1. Ca₄Au₃Pb [P4/mmm], partner: GaN(10-10): r2SCAN+rVV10 with HSE06's edges Schottky barrier E_C − E_F at the junction with GaN(10−10) (r2SCAN+rVV10, HSE06-corrected band edges) 1.39 eV, Schottky barrier E_F − E_V at the junction with GaN(10−10) (r2SCAN+rVV10, HSE06-corrected band edges) 1.86 eV